At the r²SCAN+U level, trirutile-type MoLi₂F₆ (P4₂/mnm) shows a volumetric mass density of 3.74 g/cm^3.